With r2SCAN shifted to the HSE06 gap, we obtain for Li2MnPoO6 (Pnn2) a na(589 nm) of 2.35, a refractive index for 589 nm light polarised parallel to the b-axis of 2.64 and a refractive index nc at 589 nm of 2.51.
Calculations on TlVCl4 (I41/amd) with r2SCAN+U+rVV10 shifted to the HSE06 gap yield a real part of the refractive index at 589 nm with the electric field perpendicular to c of 1.81 and a refractive index nc at 589 nm of 1.86.
Calculations on Cu2F5 (C2/c, #15) with r2SCAN shifted to the HSE06 gap yield a n(589 nm) at 5° from the a axis of 0.05, a refractive index for 589 nm light polarised parallel to the b-axis of 1.88 and a refractive index (589 nm, nearly ⊥ ab plane) of 2.14.
Calculations on Zr4B3C (Pm-3m) with GGA-PBEsol (remark: doubtful: two programs disagree under PBEsol) yield an index of refraction at 589 nm of 2.453, an optical constant k at λ = 589 nm of 2.584 and an index of refraction at 193 nm of 1.583.
Calculations on PbSn(AsO4)2 (C2/m, #12) with r2SCAN shifted to the HSE06 gap yield a refractive index for 589 nm light polarised parallel to the b-axis of 1.85, a n(589 nm) at 19° from the a axis of 1.86 and a 589 nm refractive index for polarization 16° off the c-axis of 1.94.
Calculations on K2Zn2O3 (C2/m) with r2SCAN shifted to the HSE06 gap yield a refractive index (589 nm, nearly ⊥ ab plane) of 1.80, a refractive index for 589 nm light polarised parallel to the b-axis of 1.86 and a n(589 nm) at 6° from the a axis of 1.88.
Calculations on BaGdCuSe2S (Cmcm) with r2SCAN+rVV10 shifted to the HSE06 gap yield a na(589 nm) of 2.77, a refractive index for 589 nm light polarised parallel to the b-axis of 2.69 and a refractive index nc at 589 nm of 2.75.
With r2SCAN+rVV10 shifted to the HSE06 gap, we obtain for RbErSeS (R3m, #160) a real part of the refractive index at 589 nm with the electric field perpendicular to c of 2.36 and a refractive index nc at 589 nm of 2.24.